crystal & space group & theory & result \\
\hline
monoclinic Sc₆Ge₂AsS₃ & C2/m, No. 12 & r2SCAN & field gradient Vzz (Ge) -1.09 ×10²¹ V/m²; field gradient's asymmetry (Ge) 0.50; quadrupole coupling size (Ge) 5.19 MHz; highest NQR line (Ge) 0.847 MHz; field gradient Vzz (As) 0.66 ×10²¹ V/m²; field gradient's asymmetry (As) 0.62 \\
trigonal LiBaRh₂As₂ & P-3m1, No. 164 & r2SCAN & field gradient Vzz (Li) 0.13 ×10²¹ V/m²; field gradient's asymmetry (Li) 0.00; quadrupole coupling size (Li) 0.123 MHz; highest NQR line (Li) 0.061 MHz; field gradient Vzz (Ba) -5.56 ×10²¹ V/m²; field gradient's asymmetry (Ba) 0.00 \\
monoclinic PbAl₂Cl₈ & C2/c, No. 15 & r2SCAN+rVV10 & field gradient Vzz (Pb) -9.21 ×10²¹ V/m²; field gradient's asymmetry (Pb) 0.93; field gradient Vzz (Al) -1.88 ×10²¹ V/m²; field gradient's asymmetry (Al) 0.53; quadrupole coupling size (Al) 6.65 MHz; highest NQR line (Al) 1.90 MHz \\
orthorhombic Sc₂Pd₅Pt & Pbam, No. 55 & r2SCAN & field gradient Vzz (Sc) 0.33 ×10²¹ V/m²; field gradient's asymmetry (Sc) 0.07; quadrupole coupling size (Sc) 1.78 MHz; highest NQR line (Sc) 0.380 MHz \\
triclinic Na₆RhF₁₂ & P-1, No. 2 & r2SCAN & field gradient Vzz (Rh) 17.8 ×10²¹ V/m²; field gradient's asymmetry (Rh) 0.29 \\
tetragonal Hg₂SnGeAs₄ & I-4, No. 82 & r2SCAN+rVV10 & field gradient Vzz (Sn) -0.52 ×10²¹ V/m²; field gradient's asymmetry (Sn) 0.00; field gradient's asymmetry (Ge) 0.00 \\
orthorhombic PbEr₂S₄ & Pnma, No. 62 & r2SCAN & field gradient Vzz (Pb) -4.95 ×10²¹ V/m²; field gradient's asymmetry (Pb) 0.54 \\
triclinic C₈H₁₆Ba₂O₁₄ & P-1, No. 2 & r2SCAN+rVV10 & field gradient Vzz (Ba) -3.66 ×10²¹ V/m²; field gradient's asymmetry (Ba) 0.56; quadrupole coupling size (Ba) 20.9 MHz; highest NQR line (Ba) 11.0 MHz \\
rhombohedral GdHBrF & R-3m, No. 166 & r2SCAN+rVV10 & field gradient Vzz (Gd) 6.13 ×10²¹ V/m²; field gradient's asymmetry (Gd) 0.00; quadrupole coupling size (Gd) 188 MHz; highest NQR line (Gd) 94.2 MHz; field gradient Vzz (H) -0.50 ×10²¹ V/m²; field gradient's asymmetry (H) 0.00 \\
monoclinic Sr₃Au₂Ge₂ & C2/m, No. 12 & r2SCAN & field gradient Vzz (Ge) 6.81 ×10²¹ V/m²; quadrupole coupling size (Ge) 32.3 MHz; highest NQR line (Ge) 5.37 MHz \\
hexagonal YIr₆Ge₄ & P-6m2, No. 187 & r2SCAN & field gradient Vzz (Y) -4.51 ×10²¹ V/m²; field gradient's asymmetry (Y) 0.00 \\
ThCr2Si2-type KNi₂Se₂ & I4/mmm, No. 139 & r2SCAN & field gradient Vzz (K) -0.91 ×10²¹ V/m²; field gradient's asymmetry (K) 0.00; quadrupole coupling size (K) 1.33 MHz; highest NQR line (K) 0.667 MHz; field gradient Vzz (Ni) -2.85 ×10²¹ V/m²; field gradient's asymmetry (Ni) 0.00 \\
orthorhombic Ag₂SbSe₂S & Cmc2₁, No. 36 & r2SCAN+rVV10 & field gradient Vzz (Ag) 7.07 ×10²¹ V/m²; field gradient's asymmetry (Ag) 0.34; field gradient Vzz (Sb) -17.3 ×10²¹ V/m²; field gradient's asymmetry (Sb) 0.15; quadrupole coupling size (Sb) 228 MHz; highest NQR line (Sb) 68.0 MHz \\
monoclinic Ni₂IrCu₂Zn₂ & C2/m, No. 12 & r2SCAN & field gradient Vzz (Ni) 2.66 ×10²¹ V/m²; field gradient's asymmetry (Ni) 0.34; quadrupole coupling size (Ni) 10.4 MHz; highest NQR line (Ni) 5.30 MHz; field gradient Vzz (Cu) -2.39 ×10²¹ V/m²; field gradient's asymmetry (Cu) 0.25 \\
rhombohedral Ba₄Sr₈Ca & R-3m, No. 166 & r2SCAN & field gradient Vzz (Ca) 0.56 ×10²¹ V/m²; field gradient's asymmetry (Ca) 0.00; quadrupole coupling size (Ca) 0.552 MHz; highest NQR line (Ca) 0.118 MHz \\
tetragonal Sr₂CaGa₂ & P4/mbm, No. 127 & r2SCAN & field gradient Vzz (Ca) 2.10 ×10²¹ V/m²; field gradient's asymmetry (Ca) 0.00; quadrupole coupling size (Ca) 2.08 MHz; highest NQR line (Ca) 0.445 MHz; field gradient Vzz (Ga) -6.02 ×10²¹ V/m² \\